Simulation summary

With r²SCAN+U, we obtain for CuCo3(PO4)4 (Pm) a convex hull distance ΔE_hull of 84 meV per atom and a crystal density of 3.76 g/cm3.